Simulation summary

We ran r²SCAN on the (11-20) surface of γ-MnS (P63mc) (ending in MnS over MnS) and found that its E_SS − E_V (filled surface states) is 0.23 eV and its direction-averaged surface stress (tensile positive) is 0.2 N/m.

We ran r²SCAN+rVV10 on tetragonal Ca2Ba2Sb2O (I4/mmm) (600 K) and found that its median group velocity of heat-carrying phonons along the direction of lowest thermal conductivity is 1.6 km/s and its median lifetime of the phonons responsible for heat conduction along the hardest heat-flow direction is 10 ps.

When monoclinic IrLa6Br11 (C2/m) is calculated with r²SCAN+rVV10, the E above hull is 0.0 meV atom⁻¹, the energy of cohesion is 4.79 eV atom⁻¹, the volumetric mass density is 5.59 g/cm^3 and the ΔH_f (incl. SOC) is -2.048 eV atom⁻¹.

We ran HSE on monoclinic GaNaP (C2/m) and found that its V/N is 22 Å³/atom.

When monoclinic ZnZr2 (C2/m) (with the lattice vectors of Zr2Au) is calculated with r²SCAN, the DOS near E_F (about ±0.4 eV) is 0.838 states/eV per atom and the highest phonon frequency at q = 0 for the cell used in the calculation is 205.2 1/cm.

When Cs2PtI4 (P4/mmm) (gap: G0W0) is calculated with the Bethe-Salpeter equation (on r²SCAN's bands, from G0W0's gap), the computed first bright exciton energy (based on the G0W0 gap) is 3.14 eV.

When hexagonal PtFe9 (P-6m2) (with the lattice vectors of Ru9Pt) is calculated with WC, the computed bandgap energy is 0.0 eV.

We ran r²SCAN, harmonic on tetragonal CuAg2AsSe4 (I-4) and found that its lowest zone-center optical phonon frequency from r2SCAN (imaginary modes shown as negative) is -3 1/cm, its highest optical phonon frequency at the Gamma point calculated with r2SCAN without LO/TO splitting is 243 1/cm, its ω_min at cell-doubling q-points (r2SCAN, negative if imaginary) is 20 1/cm and its r²SCAN maximum phonon frequency ω_max is 251 1/cm.

When rhombohedral AlIrSr2 (R3m) is calculated with optB86b-vdW, the magnetic moment is 0.0 μB/atom.

We ran r²SCAN+rVV10 on hexagonal ScHBrCl (P63mc) and found that its specific isochoric heat capacity c_v at T = 298 K is 0.452 kJ/(kg K).

When amorphous Si76H18C6 at 2.363 g/cm³ is calculated with r²SCAN+rVV10 (remark: a learned potential made the glass; the alloy has partly unmixed; this method failed its lab check; its conductivities tend to be low), the AF thermal conductivity at 600 K is 0.700 W/mK.

We ran r²SCAN+U on CaFe2(P2O7)2 (P-1) (at 600 K) and found that its upper cut-off frequency enclosing 50% of the integrated spectral thermal conductivity κ(ω) for 100 nm grains is 91 1/cm and its upper cut-off frequency enclosing 90% of the integrated spectral thermal conductivity κ(ω) for 100 nm grains is 512 1/cm.

Measurements on SnO (P4/nmm) find a cohesive energy of 837.1 kJ/mol (atomisation enthalpy at 298 K). Measurements on SnO (romarchite, P4/nmm) find a formation enthalpy of -285.8 kJ/mol. Measurements on SnO (tetragonal, PbO (red) type, P4/nmm) find a density of 6.25 g/cm³. We ran r²SCAN+rVV10 on orthorhombic SnO (Pbcm) and found that its E above hull is 90 meV atom⁻¹, its energy of cohesion is 4.53 eV atom⁻¹, its volumetric mass density is 6.31 g/cm^3 and its ΔH_f (incl. SOC) is -1.363 eV atom⁻¹.

We ran r²SCAN+rVV10 on monoclinic ordered CuAlTe1.5Se0.5 (C2) and found that its electron effective mass along a direction 17° from [001] is 0.19 m_0, its electron m* (∥ b) is 0.20 m_0 and its CB effective mass m_e* at 17° from the a* direction is 0.22 m_0.

We ran r²SCAN on rhombohedral Pt3Pd6CaSr2 (R-3m) and found that its abs(C_Q) for Ca is 3.91 MHz, its highest Ca NQR frequency is 0.838 MHz, its electric field gradient V_zz at Pd is -6.86 ×10²¹ V/m², its abs(C_Q) for Pd is 109 MHz and its highest Pd NQR frequency is 32.5 MHz.

When ZrV4B2 (Cmmm) is calculated with r²SCAN, the average volume of zirconium atoms by Bader partitioning is 12.5 Å³, the average volume of vanadium atoms by Bader partitioning is 12.1 Å³ and the average volume of boron atoms by Bader partitioning is 12.1 Å³.